First-principles data

## α-Sn in Fd-3m
r2SCAN+D3(BJ) results
density of states within about 0.2 eV of the Fermi level: 0.026 states/eV per atom

## geikielite (MgTiO3) in R-3
DD-r2SCANH results
excess of the least direct gap over the band gap by DD-r2SCANH: 0.02 eV

## LaMgOsO6 in P312
DFT (r2SCAN) results
site moments (Os): 0.47 μB

## Bi3CoO6 in Cmc2_1
r2SCAN+U results
magnetic moment: 0.00 μB per atom

## CaNpVO6 in C2/c
DFT (r2SCAN) results
sizes of spin moments (with spin-orbit coupling, Np): 1.45 μB

## PdAu2Al6 in Immm
DFT (r2SCAN) results
electrons per atom (filled shells, Pd 4d): 9.3
band centre from the Fermi level (filled shells, Pd 4d): -4.40 eV
electrons per atom (filled shells, Au 5d): 9.5
band centre from the Fermi level (filled shells, Au 5d): -6.22 eV
electrons per atom (filled shells, Al 3p): 2.1
band centre from the Fermi level (filled shells, Al 3p): -3.64 eV

## Bi4O3(BO3)2 in P2_1/c
DFT (r2SCAN) results
lattice constant a: 11.140 Å
lattice constant b: 6.635 Å
lattice constant c: 11.083 Å
cell angle β: 90.89 degrees

## LaGeTaO6 in P4_2nm
SevenNet-0 (machine-learned potential) results
elastic constant C44: 23.40 GPa
Poisson's ratio (Hill average): 0.354
longitudinal speed of sound in a polycrystal: 5.723 km/s
transverse speed of sound in a polycrystal: 2.719 km/s
elastic Debye temperature: 388.1 K

## LaAc3S6 in R-3
r2SCAN+rVV10 results
field gradient Vzz (Ac): -18.5 ×10²¹ V/m²
field gradient's asymmetry (Ac): 0.33

## Tl2PtBr2Cl2 in Pmm2
r2SCAN+rVV10 results
electron effective mass: 0.69 electron masses

## Fe3PdB2 in P-1
DFT (r2SCAN) results
density: 8.13 g/cm³
energy above competing phases: 103 meV/atom
cohesive energy: 5.22 eV/atom
states at Fermi level: 0.50 per eV per atom

## amorphous Ge27Si20Te53
r2SCAN+rVV10 results
remark: a learned potential made the glass
density: 4.83 g/cm³

## K2EuIrO6 in Fm-3m
hybrid DFT (HSE06) results
calculated least direct gap: 0.60 eV

## MgNiIr2B in P4/mmm
DFT (r2SCAN) results
unscreened plasma energy of free electrons: 3.47 eV
lowest plasmon: 16.42 eV
sunlight absorbed by an opaque piece: 45 %
daylight through a 10 nm film: 27 %
width of hyperbolic range: 0.00 eV
mean interband ε2 from 800 to 2500 nm: 31

## WSeS in P-3m1, F atom occupying a Se lattice site
r2SCAN+rVV10 with HSE06 band edges results
unpaired electrons (charge +1): 0.00
unpaired electrons (charge 0): 1
unpaired electrons (charge -1): 0.00

## Ag2Mn3V3O12 in C2/c
r2SCAN+U results
effective density of valence states at 300 K: 2.8e+20 per cm³
distance to the next valence band of its spin: 0.00 eV
distance to the valence top of the other spin: 0.67 eV

## BaRhZn2 in R3m, (11-20) surface, 8.7 Å slab
DFT (PBEsol) results
mean distance to the nearest neighbour: 2.610 Å
distance between the film's outermost nuclei: 7.239 Å
shortest distance between two atoms: 2.463 Å

## TlNdMo2O8 in P4/nnc
DFT (r2SCAN) results
highest mode slope: 3.4 cm-1/GPa
highest mode Gruneisen parameter: 0.19
least Gruneisen parameter of modes from 50 cm-1: -0.3
bulk modulus: 52 GPa

## BaNb2F11 in Ibam
DFT (r2SCAN) results
calculated whole band gap of the insulating spin: 5.59 eV

## Au3In2Ge in Cmc2_1
DFT (r2SCAN) results
volume: 21.0 Å³ per atom

## tetragonal BaTiO3 in P4mm, S on O's site, site 1b at 0.5 0.5 0.04
hybrid DFT (HSE06) results
remark: By its imaginary polar vibration the perfect crystal would distort at 0 K, and these numbers are for the undistorted form
transition level above valence band (+2/0): 1.35 eV
transition level below conduction band (+2/0): 2.01 eV

## CsCdCmTe3 in Cmcm
r2SCAN+rVV10 results
mean Bader basin volume (Cs): 39.5 Å³
mean Bader basin volume (Cd): 22.3 Å³
mean Bader basin volume (Cm): 22.1 Å³
mean Bader basin volume (Te): 47.4 Å³

## Zr3AuS in Cmcm
DFT (r2SCAN) results
reflectance (450 nm): 49 %
reflectance (550 nm): 53 %
reflectance (633 nm): 56 %
reflectance (650 nm): 57 %

## La4NiGa12 in Im-3m
DFT (r2SCAN) results
states at the Fermi level per eV per atom of its element (La 5d): 0.23
states at the Fermi level per eV per atom of its element (La 4f): 0.063
states at the Fermi level per eV per atom of its element (Ni 3d): 0.20
states at the Fermi level per eV per atom of its element (Ga 4s): 0.041
states at the Fermi level per eV per atom of its element (Ga 4p): 0.14

## Sc4Hf2TlIn in P4/mmm
DFT (LDA) results
density of states within about 0.4 eV of the Fermi level: 1.049 states/eV per atom

## Cr3GeN in P-4m2
DFT (r2SCAN) results
states at the Fermi level per eV per atom of its element (Cr 3d): 0.84
states at the Fermi level per eV per atom of its element (Ge 4s): 0.14
states at the Fermi level per eV per atom of its element (Ge 4p): 0.35
states at the Fermi level per eV per atom of its element (N 2p): 0.083

## Al3BC in P6_3/mmc, hole transport
HSE06+SOC results
Seebeck coefficient at 300 K (doping 1e+18 per cm³): 528 μV/K
Seebeck coefficient at 300 K (doping 1e+19 per cm³): 332 μV/K
Seebeck coefficient at 300 K (doping 1e+20 per cm³): 151 μV/K
Seebeck coefficient at 300 K (doping 1e+21 per cm³): 38 μV/K

## Tl3Cu2HgF9 in P-3m1
DFT (r2SCAN) results
formation energy: -1.83 eV per atom

## RbLiPu2Br8 in P2/m
r2SCAN+rVV10 results
electron mass (along b): 2.5 m_e

## Fe3Co in P2_1/m
DFT (r2SCAN) results
formation energy: -0.08 eV per atom

## Gd4CoCl5 in C2/m
r2SCAN+rVV10 results
electron effective mass: 2.50 electron masses

## beta-Ga2O3 in C2/m, N atom occupying an O lattice site next to a Cl atom occupying an O lattice site
hybrid DFT (HSE06) results
remark: Cl_O–N_O(+4) may not be converged
net spin moment (charge +4): 2 μB